{"formula": "monoclinic barium disulfide (BaS₂)", "sg": "C2/c", "xc": "r²SCAN+rVV10, Reuss's bound at 300 K", "Reuss bulk modulus at 300 K by r2SCAN [GPa]": 38}
{"formula": "cobalt triphosphide skutterudite", "measured": "bulk modulus = 152 GPa (skutterudite)", "xc": "r²SCAN, Reuss's bound at 300 K", "Reuss bulk modulus at 300 K by r2SCAN [GPa]": 152.4}
{"formula": "monoclinic Al₃B₄N", "sg": "Cm", "xc": "r²SCAN, Reuss's bound at 300 K", "Reuss bulk modulus at 300 K by r2SCAN [GPa]": 171}